Computed values

Calculations on Cs₂AgCl₃ in Pnma with r2SCAN+rVV10 yield a nearest neighbours (Ag–Cl) of 2.57 Å and a nearest neighbours (Cs–Cl) of 3.44 Å.
Calculations on LiZnGaF₆ in P4₂nm with r2SCAN yield a nearest neighbours (Ga–F) of 1.90 Å, a nearest neighbours (Li–F) of 2.01 Å and a nearest neighbours (Zn–F) of 2.01 Å.
With r2SCAN+U+rVV10, we obtain for Mn2PdI6 in P-31m a nearest neighbours (Pd–I) of 2.85 Å and a nearest neighbours (Mn–I) of 2.90 Å.
With r2SCAN, we obtain for skutterudite ThOs₄P₁₂ a nearest neighbours (P–P) of 2.33 Å, a nearest neighbours (Os–P) of 2.36 Å and a nearest neighbours (Th–P) of 3.10 Å.
Calculations on TaNiRuRh in Pmmm with r2SCAN yield a nearest neighbours (Ni–Rh) of 2.65 Å and a nearest neighbours (Ta–Ru) of 2.65 Å.
With r2SCAN+U, we obtain for BaCo(SeO₃)₂ in Pnma a nearest neighbours (Se–O) of 1.69 Å, a nearest neighbours (Co–O) of 2.08 Å and a nearest neighbours (Ba–O) of 2.79 Å.
Calculations on Hf₃NbS₈ in R-3m with r2SCAN+rVV10 yield a nearest neighbours (Nb–S) of 2.50 Å and a nearest neighbours (Hf–S) of 2.53 Å.
With r2SCAN, we obtain for Sm₃CuSnS₇ in P6₃ a nearest neighbours (Cu–S) of 2.23 Å, a nearest neighbours (Sn–S) of 2.38 Å and a nearest neighbours (Sm–S) of 2.77 Å.
With r2SCAN+U, we obtain for Mg₂Nb₂VO₈ in C2/c a nearest neighbours (Nb–O) of 1.83 Å, a nearest neighbours (Mg–O) of 1.98 Å and a nearest neighbours (V–O) of 2.11 Å.
Calculations on ordered NbSe₁.₅S₀.₅ in P-3m1 with r2SCAN+rVV10 yield a nearest neighbours (Nb–S) of 2.48 Å and a nearest neighbours (Nb–Se) of 2.60 Å.
Calculations on KGaTi₂O₆ in C2/c with r2SCAN yield a nearest neighbours (Ti–O) of 1.79 Å, a nearest neighbours (Ga–O) of 1.82 Å and a nearest neighbours (K–O) of 2.70 Å.
Calculations on Y₄SnSbN in Cmcm with r2SCAN+rVV10 yield a nearest neighbours (Y–N) of 2.32 Å, a nearest neighbours (Y–Sn) of 3.11 Å and a nearest neighbours (Y–Sb) of 3.13 Å.